With r2SCAN, we obtain for UScTc2 (P4/mmm) a U 6d orbital occupancy per atom of 3.2, a U 6d-band center vs. EF (occupied states) of -3.08 eV, a U 5f orbital occupancy per atom of 2.8, a U 5f-band center vs. EF (occupied states) of -1.44 eV, a Sc 3d orbital occupancy per atom of 1.7 and a Sc 3d-band center vs. EF (occupied states) of -1.89 eV.

With HSE06, we obtain for Cs2GeP2 (Ibam) (-3.6% biaxial strain in the (100) plane, other dimensions held) a lowest optical-branch frequency at the BZ center (negative for an imaginary mode) of 42.82 cm^-1.

Calculations on Li2Nb2SeS5 (Cm) with PBEsol yield a cell volume per atom of 17.1 Å³ per atom.

With r2SCAN, we obtain for Ba3ScSn2O9 (P-3m1) a Sn 5p orbital occupancy per atom of 0.9, a Sn 5p-band center vs. EF (occupied states) of -3.50 eV, an O 2p orbital occupancy per atom of 5.1 and an O 2p-band center vs. EF (occupied states) of -1.55 eV.

Calculations on GeSeS2 (R-3) with r2SCAN yield a calculated density of 3.05 g/cm3, an energy relative to the most stable decomposition products of 63 meV atom⁻¹ and a cohesive energy Ec of 3.30 eV per atom.

With r2SCAN, we obtain for HoCoC2 (Amm2) a Vzz at the Co nucleus of 8.51 ×10²¹ V/m², a Co quadrupolar asymmetry parameter ηQ of 0.23, a magnitude of the Co quadrupole coupling constant of 86.4 MHz, a Co NQR frequency ν_NQR (highest line) of 18.4 MHz, a Vzz at the C nucleus of -2.71 ×10²¹ V/m² and a C quadrupolar asymmetry parameter ηQ of 0.94.

Calculations on the (101) surface of MnCoGe (Pnma) with r2SCAN yield a vacuum work function of 4.36 eV.

Calculations on a F(Se) center in AgCuCdSiSe4 (I-4) (in the growth that favours it most) with r²SCAN with HSE06 band edges yield a defect formation energy at mid-gap of 1.26 eV.